Computed values

crystal  symmetry  system  theory  result
Hf0.233Sm0.767N  Fm-3m  random alloy  r²SCAN  mean nearest neighbour distances (Hf–N) 2.33 Å; mean nearest neighbour distances (Sm–N) 2.51 Å
AlPAs (As fraction 0.246)  F4̄3m  random-alloy phase  r²SCAN  mean nearest neighbour distances (Al–P) 2.38 Å; mean nearest neighbour distances (Al–As) 2.44 Å
LuAgAu₃  I4/m  random-alloy phase  r²SCAN  mean nearest neighbour distances (Lu–Ag) 3.02 Å; mean nearest neighbour distances (Lu–Au) 2.96 Å; mean nearest neighbour distances (Ag–Ag) 2.94 Å; mean nearest neighbour distances (Ag–Au) 2.95 Å; mean nearest neighbour distances (Au–Au) 2.99 Å
Ge(Se₀.₆₂₅S₀.₃₇₅)₂  Fdd2  random-alloy phase  r²SCAN+rVV10  mean nearest neighbour distances (Ge–Se) 2.36 Å; mean nearest neighbour distances (Ge–S) 2.23 Å
Hf₀.₆₂₅Zr₀.₃₇₅O₂  Pbca  random-alloy phase  r²SCAN  mean nearest neighbour distances (Hf–O) 2.15 Å; mean nearest neighbour distances (Zr–O) 2.16 Å
V₀.₅Mn₀.₅O₂  P4₂/mnm  random-alloy phase  r²SCAN+U  mean nearest neighbour distances (V–O) 1.92 Å; mean nearest neighbour distances (Mn–O) 1.90 Å
Be₀.₂₅Mn₀.₇₅Se  F4̄3m  random-alloy phase  r²SCAN  mean nearest neighbour distances (Be–Se) 2.28 Å; mean nearest neighbour distances (Mn–Se) 2.52 Å
Mg0.75Ag0.25Te  P63mc  random alloy  r²SCAN+rVV10  mean nearest neighbour distances (Mg–Te) 2.78 Å; mean nearest neighbour distances (Ag–Te) 2.75 Å
PdGeSi (Si fraction 0.5)  Pnma  random-alloy phase  r²SCAN  mean nearest neighbour distances (Pd–Ge) 2.58 Å; mean nearest neighbour distances (Pd–Si) 2.52 Å; mean nearest neighbour distances (Ge–Ge) 2.88 Å; mean nearest neighbour distances (Ge–Si) 2.87 Å; mean nearest neighbour distances (Si–Si) 2.84 Å
TiHfCuSn (Ti fraction 0.5)  P6₃mc  random-alloy phase  r²SCAN  mean nearest neighbour distances (Hf–Sn) 3.01 Å
(Y₀.₇₅Bi₀.₂₅)₂Ir₂O₇  Fd3̄m  random-alloy phase  r²SCAN  mean nearest neighbour distances (Y–O) 2.38 Å; mean nearest neighbour distances (Bi–O) 2.44 Å
CuRh₂S₂Se₂  Fd3̄m  random-alloy phase  r²SCAN  mean nearest neighbour distances (Cu–S) 2.27 Å; mean nearest neighbour distances (Cu–Se) 2.40 Å; mean nearest neighbour distances (Rh–S) 2.38 Å; mean nearest neighbour distances (Rh–Se) 2.48 Å
Cu0.875Ag0.125AlS2  I-42d  random alloy  r²SCAN  mean nearest neighbour distances (Cu–S) 2.31 Å; mean nearest neighbour distances (Ag–S) 2.50 Å